Computed values

crystal  symmetry  functional  result
cubic perovskite BZO  -  PBE  cell volume 76.01 Å³; number of atoms in the cell 5
sodium zinc antimonide  P4/nmm, #129  PBEsol  cell volume 143.0 Å³; number of formula units Z 2; volume per atom 23.84 Å³
rocksalt barium selenide  Fm3̄m, #225  HSE06+D3  cell volume 277.6 Å³; number of formula units Z 4
TiVO4  Pc  r²SCAN+U  cell volume 120.8 Å³; number of atoms in the cell 12; volume per atom 10.07 Å³
anti-CdI2-type dititanium oxide  -  PBE  cell volume (3 atoms) 37.03 Å³
AgCdIrH₆  F4̄3m, #216  BLYP+D3(BJ)+SOC  cell volume (36 atoms) 327.7 Å³
RbZnAs  P6̄m2, #187  LDA  cell volume (3 atoms) 79.23 Å³
NdMn₂  Ama2, #40  r²SCAN  cell volume 512.4 Å³; number of atoms in the cell 24
MgSbTe₂Cl  C2/m, #12  PBEsol  cell volume (Z = 4) 594.1 Å³
HfZr₂Al₁₂C₁₂  P3̄m1, #164  r²SCAN  cell volume 317.5 Å³; number of atoms in the cell 27
Mo₃Cu  P2/m, #10  PBEsol  cell volume 58.09 Å³; number of formula units Z 1
Pt₃SSe₅  P3m1, #156  PBE+D3(BJ)  cell volume 173.5 Å³; number of formula units Z 1
PtCu  P63/mmc  PET-OMAD-S (machine-learned potential)  cell volume (Z = 2) 59.23 Å³
WN  P63/mmc  PBE  cell volume (8 atoms) 82.35 Å³
Zr₅Ru₄Au  P4/mmm, #123  r²SCAN  cell volume (10 atoms) 178.6 Å³; volume per atom 17.86 Å³
MgCdZnHgSe₄  Pmm2, #25  PBEsol+D3(BJ)  cell volume (8 atoms) 203.6 Å³
In6Sb2AsP3  P31m  PBE  cell volume (Z = 1) 361.4 Å³; volume per atom 30.12 Å³
MoWS4  P-6m2  rev-vdW-DF2  cell volume (6 atoms) 107.6 Å³; volume per atom 17.93 Å³
TaTi₃Zn₂Si₂  Fmm2, #42  AM05  cell volume 465.4 Å³; number of atoms in the cell 32
MnBiO₄  I4₁/amd, #141  r²SCAN+rVV10  cell volume (Z = 4) 331.2 Å³
SrAu₃Ga  I4mm, #107  r²SCAN  cell volume (10 atoms) 222.8 Å³
AlCdZr₂Ni₄In₂  Amm2, #38  PBEsol  cell volume (20 atoms) 323.3 Å³
Lu₁₆Zr₁₅TiO₅₆  Cm, #8  r²SCAN  cell volume (176 atoms) 2756 Å³
Y₂AgGa₂  C2/m, #12  r²SCAN  cell volume 443.4 Å³; number of atoms in the cell 20